DFT results

Within HSE06 + spin-orbit coupling, hole carriers in C8H4O4Sn (#5) (remark: The holes are so heavy that they may hop rather than move in bands, which the calculation assumes) is found to have a 300 K Seebeck coefficient when doped to 1e+18 carriers per cubic centimeter of 725 μV K⁻¹, a 300 K Seebeck coefficient when doped to 1e+19 carriers per cubic centimeter of 527 μV K⁻¹, a 300 K Seebeck coefficient when doped to 1e+20 carriers per cubic centimeter of 328 μV K⁻¹ and a 300 K Seebeck coefficient when doped to 1e+21 carriers per cubic centimeter of 124 μV K⁻¹.
Within r2SCAN + spin-orbit coupling, conduction electrons in BaMgO7Te2 (#40) is found to have a 300 K Seebeck coefficient when doped to 1e+18 carriers per cubic centimeter of -582 μV K⁻¹, a 300 K Seebeck coefficient when doped to 1e+19 carriers per cubic centimeter of -383 μV K⁻¹, a 300 K Seebeck coefficient when doped to 1e+20 carriers per cubic centimeter of -187 μV K⁻¹ and a 300 K Seebeck coefficient when doped to 1e+21 carriers per cubic centimeter of -35 μV K⁻¹.
Within HSE06 + spin-orbit coupling, holes in Ca5Ga2As6 (Pbam) is found to have a 300 K Seebeck coefficient when doped to 1e+18 carriers per cubic centimeter of 544 μV K⁻¹, a 300 K Seebeck coefficient when doped to 1e+19 carriers per cubic centimeter of 346 μV K⁻¹ and a 300 K Seebeck coefficient when doped to 1e+20 carriers per cubic centimeter of 157 μV K⁻¹.
Conduction electrons in O8SnSrV2 (#15) was studied in HSE06 + spin-orbit coupling, where its 300 K Seebeck coefficient when doped to 1e+18 carriers per cubic centimeter equals -707 μV K⁻¹, its 300 K Seebeck coefficient when doped to 1e+19 carriers per cubic centimeter equals -509 μV K⁻¹, its 300 K Seebeck coefficient when doped to 1e+20 carriers per cubic centimeter equals -312 μV K⁻¹ and its 300 K Seebeck coefficient when doped to 1e+21 carriers per cubic centimeter equals -127 μV K⁻¹.
Within HSE06 + spin-orbit coupling, conduction electrons in BeCd2O3 (#36) is found to have a 300 K Seebeck coefficient when doped to 1e+18 carriers per cubic centimeter of -336 μV K⁻¹, a 300 K Seebeck coefficient when doped to 1e+19 carriers per cubic centimeter of -153 μV K⁻¹ and a 300 K Seebeck coefficient when doped to 1e+20 carriers per cubic centimeter of -43 μV K⁻¹.
Within HSE06 + spin-orbit coupling, conduction electrons in Bi2CaSe4 (#166) is found to have a 300 K Seebeck coefficient when doped to 1e+18 carriers per cubic centimeter of -299 μV K⁻¹, a 300 K Seebeck coefficient when doped to 1e+19 carriers per cubic centimeter of -129 μV K⁻¹ and a 300 K Seebeck coefficient when doped to 1e+20 carriers per cubic centimeter of -39 μV K⁻¹.
Within HSE06 + spin-orbit coupling, hole carriers in FO4PSn (#62) is found to have a 300 K Seebeck coefficient when doped to 1e+18 carriers per cubic centimeter of 762 μV K⁻¹, a 300 K Seebeck coefficient when doped to 1e+19 carriers per cubic centimeter of 564 μV K⁻¹, a 300 K Seebeck coefficient when doped to 1e+20 carriers per cubic centimeter of 365 μV K⁻¹ and a 300 K Seebeck coefficient when doped to 1e+21 carriers per cubic centimeter of 165 μV K⁻¹.
Within r2SCAN + spin-orbit coupling, hole carriers in F2Hg3S2 (#199) is found to have a 300 K Seebeck coefficient when doped to 1e+18 carriers per cubic centimeter of 759 μV K⁻¹, a 300 K Seebeck coefficient when doped to 1e+19 carriers per cubic centimeter of 561 μV K⁻¹, a 300 K Seebeck coefficient when doped to 1e+20 carriers per cubic centimeter of 362 μV K⁻¹ and a 300 K Seebeck coefficient when doped to 1e+21 carriers per cubic centimeter of 164 μV K⁻¹.
Electrons in NaCd4P3 (R-3m) was studied in HSE06 + spin-orbit coupling, where its 300 K Seebeck coefficient when doped to 1e+18 carriers per cubic centimeter equals -196 μV K⁻¹, its 300 K Seebeck coefficient when doped to 1e+19 carriers per cubic centimeter equals -69 μV K⁻¹ and its 300 K Seebeck coefficient when doped to 1e+20 carriers per cubic centimeter equals -27 μV K⁻¹.
Within r2SCAN + spin-orbit coupling, hole carriers in AlAsGa2Te3 (#8) (remark: The undoped crystal's own electrons and holes change the coefficient by 10 μV/K or more up to 10¹⁹ per cm³ at 600 K and up to 10¹⁹ at 900 K, and the second set's often at heavier doping and lower temperature too. Those values, of which some even have their sign reversed, hang on the gap, and on giving electrons and holes the same relaxation time. r2SCAN usually makes a gap too narrow. HSE06 gives these bands a gap of 0.75 eV) is found to have a 300 K Seebeck coefficient when doped to 1e+18 carriers per cubic centimeter of 476 μV K⁻¹, a 300 K Seebeck coefficient when doped to 1e+19 carriers per cubic centimeter of 286 μV K⁻¹, a 300 K Seebeck coefficient when doped to 1e+20 carriers per cubic centimeter of 131 μV K⁻¹ and a 300 K Seebeck coefficient when doped to 1e+21 carriers per cubic centimeter of 26 μV K⁻¹.
Within HSE06 + spin-orbit coupling, conduction electrons in CdKN3O6 (#146) (remark: The electrons are so heavy that they may hop rather than move in bands, which the calculation assumes) is found to have a 300 K Seebeck coefficient when doped to 1e+18 carriers per cubic centimeter of -824 μV K⁻¹, a 300 K Seebeck coefficient when doped to 1e+19 carriers per cubic centimeter of -625 μV K⁻¹, a 300 K Seebeck coefficient when doped to 1e+20 carriers per cubic centimeter of -426 μV K⁻¹ and a 300 K Seebeck coefficient when doped to 1e+21 carriers per cubic centimeter of -225 μV K⁻¹.
Within r2SCAN + spin-orbit coupling, holes in stannite Cu2ZnSiS4 (I-42m) is found to have a 300 K Seebeck coefficient when doped to 1e+18 carriers per cubic centimeter of 563 μV K⁻¹, a 300 K Seebeck coefficient when doped to 1e+19 carriers per cubic centimeter of 368 μV K⁻¹, a 300 K Seebeck coefficient when doped to 1e+20 carriers per cubic centimeter of 190 μV K⁻¹ and a 300 K Seebeck coefficient when doped to 1e+21 carriers per cubic centimeter of 90 μV K⁻¹.
Holes in cubic BAs (F-43m) was studied in HSE06 + spin-orbit coupling, where its 300 K Seebeck coefficient when doped to 1e+18 carriers per cubic centimeter equals 426 μV K⁻¹, its 300 K Seebeck coefficient when doped to 1e+19 carriers per cubic centimeter equals 237 μV K⁻¹, its 300 K Seebeck coefficient when doped to 1e+20 carriers per cubic centimeter equals 95 μV K⁻¹ and its 300 K Seebeck coefficient when doped to 1e+21 carriers per cubic centimeter equals 32 μV K⁻¹.
Conduction electrons in Rb2S3Si (#12) was studied in HSE06 + spin-orbit coupling, where its 300 K Seebeck coefficient when doped to 1e+18 carriers per cubic centimeter equals -505 μV K⁻¹, its 300 K Seebeck coefficient when doped to 1e+19 carriers per cubic centimeter equals -309 μV K⁻¹, its 300 K Seebeck coefficient when doped to 1e+20 carriers per cubic centimeter equals -131 μV K⁻¹ and its 300 K Seebeck coefficient when doped to 1e+21 carriers per cubic centimeter equals -32 μV K⁻¹.
Hole carriers in stannite CZTS was studied in r2SCAN + spin-orbit coupling (remark: The undoped crystal's own electrons and holes change the coefficient by 10 μV/K or more up to 10¹⁹ per cm³ at 600 K and up to 10²⁰ at 900 K, and the second set's often at heavier doping and lower temperature too. Those values, of which some even have their sign reversed, hang on the gap, and on giving electrons and holes the same relaxation time. r2SCAN usually makes a gap too narrow. HSE06 gives these bands a gap of 1.16 eV), where its 300 K Seebeck coefficient when doped to 1e+18 carriers per cubic centimeter equals 552 μV K⁻¹, its 300 K Seebeck coefficient when doped to 1e+19 carriers per cubic centimeter equals 360 μV K⁻¹, its 300 K Seebeck coefficient when doped to 1e+20 carriers per cubic centimeter equals 186 μV K⁻¹ and its 300 K Seebeck coefficient when doped to 1e+21 carriers per cubic centimeter equals 71 μV K⁻¹.
Hole carriers in stannite Cu2GeHgS4 was studied in HSE06 + spin-orbit coupling, where its 300 K Seebeck coefficient when doped to 1e+18 carriers per cubic centimeter equals 511 μV K⁻¹, its 300 K Seebeck coefficient when doped to 1e+19 carriers per cubic centimeter equals 323 μV K⁻¹, its 300 K Seebeck coefficient when doped to 1e+20 carriers per cubic centimeter equals 176 μV K⁻¹ and its 300 K Seebeck coefficient when doped to 1e+21 carriers per cubic centimeter equals 63 μV K⁻¹.
Within HSE06 + spin-orbit coupling, electrons in Ru2SbAs3 (Pm) is found to have a 300 K Seebeck coefficient when doped to 1e+18 carriers per cubic centimeter of -499 μV K⁻¹, a 300 K Seebeck coefficient when doped to 1e+19 carriers per cubic centimeter of -305 μV K⁻¹, a 300 K Seebeck coefficient when doped to 1e+20 carriers per cubic centimeter of -134 μV K⁻¹ and a 300 K Seebeck coefficient when doped to 1e+21 carriers per cubic centimeter of -43 μV K⁻¹.
Within HSE06 + spin-orbit coupling, hole carriers in Al2CS (#115) is found to have a 300 K Seebeck coefficient when doped to 1e+18 carriers per cubic centimeter of 447 μV K⁻¹, a 300 K Seebeck coefficient when doped to 1e+19 carriers per cubic centimeter of 258 μV K⁻¹, a 300 K Seebeck coefficient when doped to 1e+20 carriers per cubic centimeter of 122 μV K⁻¹ and a 300 K Seebeck coefficient when doped to 1e+21 carriers per cubic centimeter of 93 μV K⁻¹.
Hole carriers in sillenite Bi12GeO20 was studied in HSE06 + spin-orbit coupling, where its 300 K Seebeck coefficient when doped to 1e+18 carriers per cubic centimeter equals 606 μV K⁻¹, its 300 K Seebeck coefficient when doped to 1e+19 carriers per cubic centimeter equals 408 μV K⁻¹, its 300 K Seebeck coefficient when doped to 1e+20 carriers per cubic centimeter equals 221 μV K⁻¹ and its 300 K Seebeck coefficient when doped to 1e+21 carriers per cubic centimeter equals 77 μV K⁻¹.
Within r2SCAN + spin-orbit coupling, holes in KBe2B3O7 (C2/c) is found to have a 300 K Seebeck coefficient when doped to 1e+18 carriers per cubic centimeter of 723 μV K⁻¹, a 300 K Seebeck coefficient when doped to 1e+19 carriers per cubic centimeter of 524 μV K⁻¹, a 300 K Seebeck coefficient when doped to 1e+20 carriers per cubic centimeter of 328 μV K⁻¹ and a 300 K Seebeck coefficient when doped to 1e+21 carriers per cubic centimeter of 143 μV K⁻¹.
Hole carriers in Ga3InN4 (#8) was studied in r2SCAN + spin-orbit coupling, where its 300 K Seebeck coefficient when doped to 1e+18 carriers per cubic centimeter equals 524 μV K⁻¹, its 300 K Seebeck coefficient when doped to 1e+19 carriers per cubic centimeter equals 329 μV K⁻¹, its 300 K Seebeck coefficient when doped to 1e+20 carriers per cubic centimeter equals 159 μV K⁻¹ and its 300 K Seebeck coefficient when doped to 1e+21 carriers per cubic centimeter equals 83 μV K⁻¹.
Conduction electrons in Bi2OSr4 (#11) was studied in HSE06 + spin-orbit coupling, where its 300 K Seebeck coefficient when doped to 1e+18 carriers per cubic centimeter equals -152 μV K⁻¹, its 300 K Seebeck coefficient when doped to 1e+19 carriers per cubic centimeter equals -60 μV K⁻¹ and its 300 K Seebeck coefficient when doped to 1e+20 carriers per cubic centimeter equals -28 μV K⁻¹.
Hole carriers in Ag4CdS7Si2 (#9) was studied in r2SCAN + spin-orbit coupling, where its 300 K Seebeck coefficient when doped to 1e+18 carriers per cubic centimeter equals 579 μV K⁻¹, its 300 K Seebeck coefficient when doped to 1e+19 carriers per cubic centimeter equals 381 μV K⁻¹, its 300 K Seebeck coefficient when doped to 1e+20 carriers per cubic centimeter equals 184 μV K⁻¹ and its 300 K Seebeck coefficient when doped to 1e+21 carriers per cubic centimeter equals 19 μV K⁻¹.
Within r2SCAN + spin-orbit coupling, conduction electrons in GeIn2MgN4 (#121) is found to have a 300 K Seebeck coefficient when doped to 1e+18 carriers per cubic centimeter of -249 μV K⁻¹, a 300 K Seebeck coefficient when doped to 1e+19 carriers per cubic centimeter of -91 μV K⁻¹ and a 300 K Seebeck coefficient when doped to 1e+20 carriers per cubic centimeter of -25 μV K⁻¹.
Conduction electrons in Cs2F4OTe (#63) was studied in HSE06 + spin-orbit coupling, where its 300 K Seebeck coefficient when doped to 1e+18 carriers per cubic centimeter equals -684 μV K⁻¹, its 300 K Seebeck coefficient when doped to 1e+19 carriers per cubic centimeter equals -486 μV K⁻¹, its 300 K Seebeck coefficient when doped to 1e+20 carriers per cubic centimeter equals -290 μV K⁻¹ and its 300 K Seebeck coefficient when doped to 1e+21 carriers per cubic centimeter equals -114 μV K⁻¹.
Within r2SCAN + spin-orbit coupling, hole carriers in BiLiO4Pd2 (#129) (remark: The undoped crystal's own electrons and holes change the coefficient by 10 μV/K or more up to 10¹⁸ per cm³ at 600 K and up to 10¹⁹ at 900 K, and the second set's often at heavier doping and lower temperature too. Those values, of which some even have their sign reversed, hang on the gap, and on giving electrons and holes the same relaxation time. r2SCAN usually makes a gap too narrow. HSE06 gives these bands a gap of 1.66 eV) is found to have a 300 K Seebeck coefficient when doped to 1e+18 carriers per cubic centimeter of 479 μV K⁻¹, a 300 K Seebeck coefficient when doped to 1e+19 carriers per cubic centimeter of 284 μV K⁻¹, a 300 K Seebeck coefficient when doped to 1e+20 carriers per cubic centimeter of 115 μV K⁻¹ and a 300 K Seebeck coefficient when doped to 1e+21 carriers per cubic centimeter of 34 μV K⁻¹.
Hole carriers in CaGa2O6Te (#15) was studied in HSE06 + spin-orbit coupling, where its 300 K Seebeck coefficient when doped to 1e+18 carriers per cubic centimeter equals 745 μV K⁻¹, its 300 K Seebeck coefficient when doped to 1e+19 carriers per cubic centimeter equals 547 μV K⁻¹, its 300 K Seebeck coefficient when doped to 1e+20 carriers per cubic centimeter equals 349 μV K⁻¹ and its 300 K Seebeck coefficient when doped to 1e+21 carriers per cubic centimeter equals 159 μV K⁻¹.
Electrons in α-Sr2V2O7 (P-1) was studied in HSE06 + spin-orbit coupling (remark: The electrons are so heavy that they may hop rather than move in bands, which the calculation assumes), where its 300 K Seebeck coefficient when doped to 1e+18 carriers per cubic centimeter equals -716 μV K⁻¹, its 300 K Seebeck coefficient when doped to 1e+19 carriers per cubic centimeter equals -518 μV K⁻¹, its 300 K Seebeck coefficient when doped to 1e+20 carriers per cubic centimeter equals -319 μV K⁻¹ and its 300 K Seebeck coefficient when doped to 1e+21 carriers per cubic centimeter equals -121 μV K⁻¹.
Hole carriers in Mg3MoO6 (#148) was studied in r2SCAN + spin-orbit coupling (remark: The holes are so heavy that they may hop rather than move in bands, which the calculation assumes), where its 300 K Seebeck coefficient when doped to 1e+18 carriers per cubic centimeter equals 775 μV K⁻¹, its 300 K Seebeck coefficient when doped to 1e+19 carriers per cubic centimeter equals 577 μV K⁻¹, its 300 K Seebeck coefficient when doped to 1e+20 carriers per cubic centimeter equals 378 μV K⁻¹ and its 300 K Seebeck coefficient when doped to 1e+21 carriers per cubic centimeter equals 177 μV K⁻¹.
Within r2SCAN + spin-orbit coupling, conduction electrons in shannonite (dilead oxycarbonate) is found to have a 300 K Seebeck coefficient when doped to 1e+18 carriers per cubic centimeter of -593 μV K⁻¹, a 300 K Seebeck coefficient when doped to 1e+19 carriers per cubic centimeter of -396 μV K⁻¹, a 300 K Seebeck coefficient when doped to 1e+20 carriers per cubic centimeter of -213 μV K⁻¹ and a 300 K Seebeck coefficient when doped to 1e+21 carriers per cubic centimeter of -79 μV K⁻¹.
Electrons in Cu2HgSiTe2S2 (C2) was studied in HSE06 + spin-orbit coupling, where its 300 K Seebeck coefficient when doped to 1e+18 carriers per cubic centimeter equals -254 μV K⁻¹, its 300 K Seebeck coefficient when doped to 1e+19 carriers per cubic centimeter equals -102 μV K⁻¹ and its 300 K Seebeck coefficient when doped to 1e+20 carriers per cubic centimeter equals -64 μV K⁻¹.
Hole carriers in FKO4SSn (#2) was studied in HSE06 + spin-orbit coupling, where its 300 K Seebeck coefficient when doped to 1e+18 carriers per cubic centimeter equals 540 μV K⁻¹, its 300 K Seebeck coefficient when doped to 1e+19 carriers per cubic centimeter equals 343 μV K⁻¹, its 300 K Seebeck coefficient when doped to 1e+20 carriers per cubic centimeter equals 160 μV K⁻¹ and its 300 K Seebeck coefficient when doped to 1e+21 carriers per cubic centimeter equals 48 μV K⁻¹.